First-principles data

orthorhombic LaO(NO3) (space group Pcca) | r²SCAN+rVV10 and r²SCAN | frequency ω of the strongest infrared-active mode 1564 cm^-1 | IIR of the strongest band 1145 km/mol | total IR intensity 4463 km/mol | wavenumber of the highest-lying longitudinal polar phonon 1635 cm^-1